DFT results

Formula, Space group, Theory, Remark, Net magnetic moment [μB per formula unit]
Ni5Pt3, P4/mmm, r2SCAN, -, 4.97
CoSnF6, R-3, PBEsol+SOC, other calculations of this phase find no net moment, 3.00
TiTaO4, Pmma, r2SCAN+U, the magnetic order is undecided, 0.75
CrFe4Pt, F-43m, r2SCAN, -, 15.35
TlBa2BiO6, P21/c, r2SCAN, -, 0.00
HfZn2Al, P4/mmm, r2SCAN, -, 0.00
KTlO2, P63/mmc, r2SCAN, -, 0.00
V5NiRh4, Pmmm, r2SCAN, -, 0.00
PbCuF4, C2/m, BEEF-vdW, another spin order may be lower, 1.00
CaAu3Ga4, P4/mmm, r2SCAN+rVV10, -, 0.00
Sc18CO6N11, Pmm2, r2SCAN, -, 0.00
KI4, P4/mcc, PBE, -, 0.00
calcium titanate (CaTiO3), Pbcm, r2SCAN, -, 0.00
Se8S, P3121, r2SCAN, -, 0.00
Y6Zn2Ga, Immm, r2SCAN, -, 0.00
Zn2V2Se3S3, Pm, r2SCAN, another spin order may be lower, 2.11
LiCaGaN2, P21/c, r2SCAN, -, 0.00
TiFeRhGe, F-43m, PBEsol, other calculations of this phase find no net moment, 1.00
WCr5, Cmmm, TM, "doubtful: the run may have ended in a false, metastable or unconverged electronic or spin state", 0.00
Li2PbPaCl8, P-1, r2SCAN+rVV10, -, 1.00
Na3Mg2TaO6, C2/m, r2SCAN, -, 0.00
potassium permanganate (KMnO4), I41/a, r2SCAN+U, -, 0.00
trinickel diarsenide (Ni3As2), Cmcm, r2SCAN+rVV10, -, 0.00
Au2ZnGa2, P-3m1, r2SCAN, -, 0.00